DFT results

Compound, Space group, Functional, O adsorption energy (HSE06+D4) [eV]
(0001) Sc2N surface, "R-3m, rhombohedral", the study of adsorption in HSE06+D4 (starting from r2SCAN's structures), -3.93